Computed values

NaClO4·2H2O (space group P-1) by r2SCAN+rVV10 → mean phonon frequency (Na) 195 cm-1, mean phonon frequency (H) 1668 cm-1, mean phonon frequency (Cl) 646 cm-1, mean phonon frequency (O) 441 cm-1
a-Ge30Se31S39 (at.%) by r2SCAN with HSE06's shift (remark: a learned potential made the glass) → refractive index at 1550 nm 2.204
TiN by r2SCAN meta-GGA → shear modulus 203 GPa, Young's modulus 495 GPa; vs lab value: shear modulus = 210 GPa (polycrystal, 298 K), Young's modulus = 440 GPa
BaPtGa (space group P63/mmc) by SevenNet-l3i5 (machine-learned potential) → shear modulus (Hill average) 10.02 GPa, Young's modulus (Hill average) 28.22 GPa, elastic constant C11 69.56 GPa, elastic constant C12 58.51 GPa, elastic constant C13 37.35 GPa, elastic constant C33 61.73 GPa
PdCuAl2 (space group P4/mmm) by r2SCAN meta-GGA → plasma frequency 7.42 eV, rms Fermi velocity 12.0 ×10⁵ m/s, resistivity times mean free path 10.9 ×10⁻¹⁶ Ω m², lowest plasma frequency 7.39 eV, highest plasma frequency 7.43 eV, resistivity times mean free path along best axis 10.8 ×10⁻¹⁶ Ω m²
lanthanum hafnate (110) with a copper aluminum ditelluride (110) overlayer by r2SCAN+rVV10 → work of separation 0.65 J/m², shortest distance across 1.73 Å, interface dipole 1.25 eV
V6PdSn (space group Pm-3) by r2SCAN meta-GGA → colour CIELAB (L*) 82, colour CIELAB (a*) 0.00, colour CIELAB (b*) 3, colour CIELAB (C*) 3
α-SnS, p-type carriers by HSE06 + SOC → Seebeck coefficient at 300 K (doping 1e+18 per cm³) 510 μV/K, Seebeck coefficient at 300 K (doping 1e+19 per cm³) 313 μV/K, Seebeck coefficient at 300 K (doping 1e+20 per cm³) 134 μV/K, Seebeck coefficient at 300 K (doping 1e+21 per cm³) 33 μV/K